Computed values

compound; symmetry; theory; result
Hf6CuGa2; P-62m; r²SCAN; "nearest neighbours (Hf–Cu) 2.62 Å; nearest neighbours (Hf–Ga) 2.90 Å"
NiRhIO6; P-31c; r²SCAN; "nearest neighbours (I–O) 1.92 Å; nearest neighbours (Rh–O) 2.01 Å; nearest neighbours (Ni–O) 2.10 Å"
Cs6I3Br2F; C2/m; r²SCAN+rVV10; "nearest neighbours (Cs–F) 3.13 Å; nearest neighbours (Cs–Br) 3.57 Å; nearest neighbours (Cs–I) 3.71 Å"
LaPdCuGe2; I-4m2; r²SCAN; "nearest neighbours (Cu–Ge) 2.50 Å; nearest neighbours (Pd–Ge) 2.50 Å; nearest neighbours (La–Ge) 3.30 Å"
Rb3YbV2O8; P-3m1; r²SCAN; "nearest neighbours (V–O) 1.65 Å; nearest neighbours (Yb–O) 2.22 Å; nearest neighbours (Rb–O) 2.73 Å"
MnFe6Co; R-3m; r²SCAN; "nearest neighbours (Fe–Co) 2.42 Å; nearest neighbours (Fe–Fe) 2.45 Å; nearest neighbours (Mn–Fe) 2.52 Å"
LaAuSb; Cm; r²SCAN+rVV10; "nearest neighbours (Au–Sb) 2.66 Å; nearest neighbours (La–Au) 3.05 Å"
Cs3AlTe3; P21/c; r²SCAN+rVV10; "nearest neighbours (Al–Te) 2.60 Å; nearest neighbours (Cs–Te) 3.67 Å"